Computed values

Task: estimate the r2SCAN result for Ba₃YIr₂O₉ in P6₃/mmc.
Answer: convex hull distance ΔE_hull 0.0 meV per atom, crystal binding energy relative to isolated atoms 5.71 eV per atom, DOS at the Fermi level 0.29 per eV per atom, unenhanced Sommerfeld coefficient γ 10.1 mJ/(mol K²), D_calc 7.84 g/cc and ΔEf with SOC -2.384 eV per atom

Q: What does r2SCAN give for SrPt2Al9 in I41/amd?
A: The convex hull distance ΔE_hull is 59 meV per atom, the crystal binding energy relative to isolated atoms is 4.34 eV per atom, the DOS at the Fermi level is 0.32 per eV per atom, the unenhanced Sommerfeld coefficient γ is 8.9 mJ/(mol K²), the D_calc is 5.78 g/cc and the ΔEf with SOC is -0.544 eV per atom.

Q: What does r2SCAN give for Mg2Pd6H in Fm-3m?
A: The convex hull distance ΔE_hull is 5 meV per atom, the crystal binding energy relative to isolated atoms is 3.83 eV per atom, the DOS at the Fermi level is 0.71 per eV per atom, the unenhanced Sommerfeld coefficient γ is 15.12 mJ/(mol K²) and the D_calc is 9.20 g/cc.

Q: What does r2SCAN give for YRuSi in Pnma?
A: The convex hull distance ΔE_hull is 20 meV per atom, the crystal binding energy relative to isolated atoms is 5.89 eV per atom, the DOS at the Fermi level is 0.76 per eV per atom, the unenhanced Sommerfeld coefficient γ is 5.40 mJ/(mol K²) and the D_calc is 6.76 g/cc.

Task: estimate the r2SCAN result for YRhSi₂ in Cmcm.
Answer: convex hull distance ΔE_hull 30 meV per atom, crystal binding energy relative to isolated atoms 5.71 eV per atom, DOS at the Fermi level 0.43 per eV per atom, unenhanced Sommerfeld coefficient γ 4.00 mJ/(mol K²) and D_calc 5.83 g/cc

Task: estimate the r2SCAN result for Pd₃PtAg in C2/m.
Answer: convex hull distance ΔE_hull 52 meV per atom, crystal binding energy relative to isolated atoms 4.17 eV per atom, DOS at the Fermi level 1.09 per eV per atom, unenhanced Sommerfeld coefficient γ 12.80 mJ/(mol K²), D_calc 13.35 g/cc and ΔEf with SOC -0.005 eV per atom

Q: What does r2SCAN give for Sr2RhHfO6 in C2/m?
A: The convex hull distance ΔE_hull is 0.0 meV per atom, the crystal binding energy relative to isolated atoms is 6.00 eV per atom, the DOS at the Fermi level is 0.38 per eV per atom, the unenhanced Sommerfeld coefficient γ is 9.0 mJ/(mol K²), the D_calc is 7.16 g/cc and the ΔEf with SOC is -2.753 eV per atom.

Q: What does r2SCAN give for Zr₄GaP in P4/mcc?
A: The convex hull distance ΔE_hull is 26 meV per atom, the crystal binding energy relative to isolated atoms is 5.70 eV per atom, the DOS at the Fermi level is 0.54 per eV per atom, the unenhanced Sommerfeld coefficient γ is 7.62 mJ/(mol K²) and the D_calc is 6.66 g/cc.

Q: What does r2SCAN give for Mg2Co2Ge in P4/mbm?
A: The convex hull distance ΔE_hull is 168 meV per atom, the crystal binding energy relative to isolated atoms is 3.39 eV per atom, the DOS at the Fermi level is 0.80 per eV per atom, the unenhanced Sommerfeld coefficient γ is 9.40 mJ/(mol K²) and the D_calc is 5.27 g/cc.

Q: What does r2SCAN give for ZrNi8Zn3 in P3m1?
A: The convex hull distance ΔE_hull is 103 meV per atom, the crystal binding energy relative to isolated atoms is 4.13 eV per atom, the DOS at the Fermi level is 0.87 per eV per atom, the unenhanced Sommerfeld coefficient γ is 24.5 mJ/(mol K²) and the D_calc is 8.55 g/cc.

Q: What does r2SCAN give for La₆Co₃Bi in P2₁/m?
A: The convex hull distance ΔE_hull is 141 meV per atom, the crystal binding energy relative to isolated atoms is 4.19 eV per atom, the DOS at the Fermi level is 0.62 per eV per atom, the unenhanced Sommerfeld coefficient γ is 14.5 mJ/(mol K²), the D_calc is 7.07 g/cc and the ΔEf with SOC is -0.185 eV per atom.

Q: What does r2SCAN give for Rh2CoSn in I4/mmm?
A: The convex hull distance ΔE_hull is 15 meV per atom, the crystal binding energy relative to isolated atoms is 4.98 eV per atom, the DOS at the Fermi level is 0.35 per eV per atom, the unenhanced Sommerfeld coefficient γ is 3.28 mJ/(mol K²), the D_calc is 10.83 g/cc and the ΔEf with SOC is -0.261 eV per atom.

Q: What does r2SCAN give for CrGe₂ in Pnma?
A: The convex hull distance ΔE_hull is 133 meV per atom, the crystal binding energy relative to isolated atoms is 3.62 eV per atom, the DOS at the Fermi level is 0.32 per eV per atom, the unenhanced Sommerfeld coefficient γ is 2.28 mJ/(mol K²) and the D_calc is 7.04 g/cc.

Q: What does r2SCAN give for Mg₂AgAuGa in P2₁/m?
A: The convex hull distance ΔE_hull is 41 meV per atom, the crystal binding energy relative to isolated atoms is 2.82 eV per atom, the DOS at the Fermi level is 0.28 per eV per atom, the unenhanced Sommerfeld coefficient γ is 3.25 mJ/(mol K²), the D_calc is 7.71 g/cc and the ΔEf with SOC is -0.326 eV per atom.

Task: estimate the r2SCAN result for BaAu₆In₄ in P6̄.
Answer: convex hull distance ΔE_hull 34 meV per atom, crystal binding energy relative to isolated atoms 3.34 eV per atom, DOS at the Fermi level 0.44 per eV per atom, unenhanced Sommerfeld coefficient γ 11.6 mJ/(mol K²), D_calc 11.97 g/cc and ΔEf with SOC -0.416 eV per atom

Q: What does r2SCAN give for La2Pd6Si in Immm?
A: The convex hull distance ΔE_hull is 15 meV per atom, the crystal binding energy relative to isolated atoms is 5.01 eV per atom, the DOS at the Fermi level is 0.24 per eV per atom, the unenhanced Sommerfeld coefficient γ is 5.13 mJ/(mol K²) and the D_calc is 9.25 g/cc.

Q: What does r2SCAN give for Cu₃Ag₇ in Cm?
A: The convex hull distance ΔE_hull is 63 meV per atom, the crystal binding energy relative to isolated atoms is 3.11 eV per atom, the DOS at the Fermi level is 0.26 per eV per atom, the unenhanced Sommerfeld coefficient γ is 6.2 mJ/(mol K²) and the D_calc is 10.09 g/cc.

Q: What does r2SCAN give for Ca₃Pt₂Ag in P4/mmm?
A: The convex hull distance ΔE_hull is 35 meV per atom, the crystal binding energy relative to isolated atoms is 4.16 eV per atom, the DOS at the Fermi level is 0.27 per eV per atom, the unenhanced Sommerfeld coefficient γ is 3.90 mJ/(mol K²), the D_calc is 7.71 g/cc and the ΔEf with SOC is -0.701 eV per atom.

Task: estimate the r2SCAN+rVV10 result for NiTi₄Te₈ in C2/m.
Answer: convex hull distance ΔE_hull 37 meV per atom, crystal binding energy relative to isolated atoms 4.18 eV per atom, DOS at the Fermi level 0.41 per eV per atom, unenhanced Sommerfeld coefficient γ 12.7 mJ/(mol K²), D_calc 6.64 g/cc and ΔEf with SOC -0.740 eV per atom

Task: estimate the r2SCAN result for CaMnCuC in P4/nmm.
Answer: convex hull distance ΔE_hull 152 meV per atom, crystal binding energy relative to isolated atoms 4.24 eV per atom, DOS at the Fermi level 0.35 per eV per atom, unenhanced Sommerfeld coefficient γ 3.28 mJ/(mol K²) and D_calc 4.79 g/cc

Q: What does r2SCAN+rVV10 give for CuMo₆Te₆ in C2?
A: The convex hull distance ΔE_hull is 0.0 meV per atom, the crystal binding energy relative to isolated atoms is 4.48 eV per atom, the DOS at the Fermi level is 0.31 per eV per atom, the unenhanced Sommerfeld coefficient γ is 9.5 mJ/(mol K²), the D_calc is 7.27 g/cc and the ΔEf with SOC is -0.231 eV per atom.

Q: What does r2SCAN+rVV10 give for Cu5Al2Te7 in C2?
A: The convex hull distance ΔE_hull is 10 meV per atom, the crystal binding energy relative to isolated atoms is 3.51 eV per atom, the DOS at the Fermi level is 0.52 per eV per atom, the unenhanced Sommerfeld coefficient γ is 17.4 mJ/(mol K²), the D_calc is 5.78 g/cc and the ΔEf with SOC is -0.243 eV per atom.

Q: What does r2SCAN give for NbRu4Sn3 in I4/mmm?
A: The convex hull distance ΔE_hull is 58 meV per atom, the crystal binding energy relative to isolated atoms is 5.35 eV per atom, the DOS at the Fermi level is 0.32 per eV per atom, the unenhanced Sommerfeld coefficient γ is 6.00 mJ/(mol K²), the D_calc is 10.87 g/cc and the ΔEf with SOC is -0.169 eV per atom.

Q: What does r2SCAN give for Ag₂Au₂In in C2/c?
A: The convex hull distance ΔE_hull is 20 meV per atom, the crystal binding energy relative to isolated atoms is 3.13 eV per atom, the DOS at the Fermi level is 0.29 per eV per atom, the unenhanced Sommerfeld coefficient γ is 3.35 mJ/(mol K²), the D_calc is 13.24 g/cc and the ΔEf with SOC is -0.130 eV per atom.

Task: estimate the r2SCAN result for FeTi₅N₆ in C2/m.
Answer: convex hull distance ΔE_hull 34 meV per atom, crystal binding energy relative to isolated atoms 6.37 eV per atom, DOS at the Fermi level 0.39 per eV per atom, unenhanced Sommerfeld coefficient γ 10.9 mJ/(mol K²) and D_calc 5.54 g/cc

Q: What does r2SCAN give for KCu₃F₆ in P1?
A: The convex hull distance ΔE_hull is 94 meV per atom, the crystal binding energy relative to isolated atoms is 3.71 eV per atom, the DOS at the Fermi level is 0.26 per eV per atom, the unenhanced Sommerfeld coefficient γ is 6.2 mJ/(mol K²) and the D_calc is 4.37 g/cc.

Q: What does r2SCAN give for Ag12ZnAl6 in R-3?
A: The convex hull distance ΔE_hull is 32 meV per atom, the crystal binding energy relative to isolated atoms is 3.05 eV per atom, the DOS at the Fermi level is 0.24 per eV per atom, the unenhanced Sommerfeld coefficient γ is 10.6 mJ/(mol K²) and the D_calc is 8.11 g/cc.

Task: estimate the r2SCAN result for Y₂Ru₂Zn₁₅ in R3̄m.
Answer: convex hull distance ΔE_hull 21 meV per atom, crystal binding energy relative to isolated atoms 2.52 eV per atom, DOS at the Fermi level 0.26 per eV per atom, unenhanced Sommerfeld coefficient γ 11.6 mJ/(mol K²) and D_calc 7.77 g/cc

Q: What does r2SCAN+rVV10 give for Ag₅Te₆ in C2/m?
A: The convex hull distance ΔE_hull is 93 meV per atom, the crystal binding energy relative to isolated atoms is 2.77 eV per atom, the DOS at the Fermi level is 0.56 per eV per atom, the unenhanced Sommerfeld coefficient γ is 14.6 mJ/(mol K²), the D_calc is 7.62 g/cc and the ΔEf with SOC is 0.031 eV per atom.

Task: estimate the r2SCAN result for ZrFeIr₄Zn₂ in P4/mmm.
Answer: convex hull distance ΔE_hull 33 meV per atom, crystal binding energy relative to isolated atoms 5.72 eV per atom, DOS at the Fermi level 0.20 per eV per atom, unenhanced Sommerfeld coefficient γ 3.68 mJ/(mol K²), D_calc 14.95 g/cc and ΔEf with SOC -0.471 eV per atom

Task: estimate the r2SCAN result for Mg₂CrGa₃ in Cmcm.
Answer: convex hull distance ΔE_hull 0.0 meV per atom, crystal binding energy relative to isolated atoms 2.76 eV per atom, DOS at the Fermi level 0.26 per eV per atom, unenhanced Sommerfeld coefficient γ 3.60 mJ/(mol K²) and D_calc 4.98 g/cc

Q: What does r2SCAN+rVV10 give for Tl₂CrNpSe₄ in P2/m?
A: The convex hull distance ΔE_hull is 75 meV per atom, the crystal binding energy relative to isolated atoms is 3.99 eV per atom, the DOS at the Fermi level is 0.36 per eV per atom, the unenhanced Sommerfeld coefficient γ is 6.72 mJ/(mol K²), the D_calc is 7.92 g/cc and the ΔEf with SOC is -0.923 eV per atom.